Computed values

Q: What does DFT (r2SCAN) give for Nb4AlSiN2 (space group P-6m2, No. 187)?
A: The conventional cell volume (Z = 1) is 109.5 Å³.

Q: What does hybrid DFT (HSE06) give for Zr3HfCu2 (space group P4/mmm)?
A: The conventional cell volume is 115.9 Å³ and the number of formula units Z is 1.

Q: What does optB86b-vdW give for RaNiBr6 (space group R-3m, No. 166)?
A: The conventional cell volume (hexagonal axes, Z = 3) is 685.7 Å³.

Q: What does PET-MAD-S 1.6 (machine-learned potential) give for RbAgS (space group P4/nmm, No. 129)?
A: The conventional cell volume (Z = 2) is 153.6 Å³ and the volume per atom is 25.60 Å³.

Task: estimate the r2SCAN+rVV10 result for Ca2Nb2O7 (space group Cmc2_1, No. 36).
Answer: conventional cell volume 565.0 Å³ and number of atoms in the cell 44

Task: estimate the DFT (r2SCAN) result for Li3IrPd2 (space group P-6m2, No. 187).
Answer: conventional cell volume (6 atoms) 81.18 Å³ and volume per atom 13.53 Å³

Task: estimate the PBE0 result for elpasolite Cs2NaBiF6.
Answer: conventional cell volume 791.2 Å³ and number of formula units Z 4

Q: What does PET-MAD-S 1.6 (machine-learned potential) give for Ti2Ru6B (space group Fm-3m)?
A: The conventional cell volume (36 atoms) is 486.1 Å³.

Task: estimate the r2SCAN+rVV10 result for Gd2ReC2 (space group Pnma, No. 62).
Answer: conventional cell volume 337.6 Å³ and number of atoms in the cell 20

Task: estimate the rVV10 result for SnGe7S8 (space group Cm).
Answer: conventional cell volume 726.8 Å³ and number of atoms in the cell 32

Task: estimate the N12 result for La2GaTe (space group P4/mmm, No. 123).
Answer: conventional cell volume 125.7 Å³ and number of atoms in the cell 4

Task: estimate the DFT (r2SCAN) result for SrTaVO6 (space group P21/c).
Answer: conventional cell volume (Z = 4) 512.3 Å³

Task: estimate the DFT (r2SCAN) result for Hf3Zr2NbN6 (space group C2/m, No. 12).
Answer: conventional cell volume (24 atoms) 279.1 Å³ and volume per atom 11.63 Å³

Task: estimate the DFT (r2SCAN) result for LaP2 (space group P2_1/c, No. 14).
Answer: conventional cell volume 276.1 Å³ and number of atoms in the cell 12

Q: What does DFT (r2SCAN) give for Hf5AgBi3 (space group P6_3/mcm, No. 193)?
A: The conventional cell volume is 393.1 Å³, the number of formula units Z is 2 and the volume per atom is 21.84 Å³.

Q: What does DFT (r2SCAN) give for Sr2RhSi (space group Amm2, No. 38)?
A: The conventional cell volume (Z = 2) is 223.0 Å³.

Q: What does DFT (PBEsol) give for Ba3SrAsSbBr2 (space group Pm)?
A: The conventional cell volume (8 atoms) is 300.8 Å³.

Task: estimate the SevenNet-0 (machine-learned potential) result for Fe6GaAl (space group P4/mmm, No. 123).
Answer: conventional cell volume (8 atoms) 97.37 Å³ and volume per atom 12.17 Å³

Q: What does DFT (PBEsol) give for Rb2PdH2 (space group I4/mmm, No. 139)?
A: The conventional cell volume is 228.1 Å³, the number of formula units Z is 2 and the volume per atom is 22.81 Å³.

Q: What does hybrid DFT (HSE06) give for B1 ZrC?
A: The conventional cell volume is 103.2 Å³ and the number of formula units Z is 4.

Task: estimate the r2SCAN+D3(BJ) result for Al2NP (space group R3m, No. 160).
Answer: conventional cell volume (hexagonal axes, 12 atoms) 177.6 Å³ and volume per atom 14.80 Å³

Q: What does HSE06+D3(BJ) give for NbMoSSe3 (space group P3m1)?
A: The conventional cell volume is 114.1 Å³ and the number of formula units Z is 1.

Task: estimate the DFT (PBEsol) result for Mn (space group Im-3m, No. 229).
Answer: conventional cell volume (2 atoms) 20.76 Å³ and volume per atom 10.38 Å³

Task: estimate the HSE06+D3 result for Si3As2O9 (space group P6_3/m, No. 176).
Answer: conventional cell volume 366.2 Å³, number of atoms in the cell 28 and volume per atom 13.08 Å³

Task: estimate the DFT (r2SCAN) result for CaNi6Sb4 (space group P-6m2, No. 187).
Answer: conventional cell volume (11 atoms) 180.8 Å³

Q: What does DFT (PBE) give for C15 NaAu2?
A: The conventional cell volume is 500.7 Å³, the number of formula units Z is 8 and the volume per atom is 20.86 Å³.

Q: What does SevenNet-l3i5 (machine-learned potential) give for LiAg3H4F8 (space group R-3m, No. 166)?
A: The conventional cell volume (hexagonal axes, 48 atoms) is 639.5 Å³.

Task: estimate the PET-MAD-S 1.6 (machine-learned potential) result for W3VC4 (space group Cmm2, No. 35).
Answer: conventional cell volume 162.8 Å³ and number of atoms in the cell 16

Q: What does r2SCAN+U+rVV10 give for NiMn12Cl21F5 (space group P1, No. 1)?
A: The conventional cell volume is 847.9 Å³ and the number of formula units Z is 1.

Q: What does DFT (r2SCAN) give for Cs2Pd3 (space group R-3m, No. 166)?
A: The conventional cell volume (hexagonal axes) is 505.2 Å³ and the number of formula units Z is 3.

Task: estimate the r2SCAN+rVV10 result for Ag2GaAl2 (space group I4/mmm).
Answer: conventional cell volume 164.8 Å³, number of atoms in the cell 10 and volume per atom 16.48 Å³

Task: estimate the GFN1-xTB (tight binding) result for In4Ga3AlN8 (space group Pm, No. 6).
Answer: conventional cell volume 237.4 Å³ and number of formula units Z 1